Simulation summary

formula  space group  case  theory  remark  result
ScRh2Sn  P4/mmm, No. 123  -  DFT (r2SCAN)  -  unscreened plasma energy of free electrons 4.32 eV; least unscreened plasma energy over polarisations 2.97 eV; lowest plasmon 12.15 eV; sunlight absorbed by an opaque piece 48 %; daylight through a 10 nm film 25 %; width of hyperbolic range 0.00 eV
Pd4In3Al  R3  neutral Pd-on-Al antisite, 32-atom cell, from the pure elements  vdW-DF-cx  doubtful: it includes the strain energy of another functional's geometry  formation energy 1.6 eV
Cr4RhIr  F-43m, No. 216  -  DFT (r2SCAN)  -  mean Bader charge (Cr) 0.46 e; mean Bader charge (Rh) -0.66 e; mean Bader charge (Ir) -1.17 e
YPo  Fm-3m  -  DFT (r2SCAN)  -  density 7.78 g/cm³; energy above competing phases 68 meV/atom; states at Fermi level 0.66 per eV per atom